Hf2N3Y2 (C2/m, monoclinic) / DFT-r2SCAN / volume of the conventional unit cell 211.8 Å³ / number of atoms in the cell 14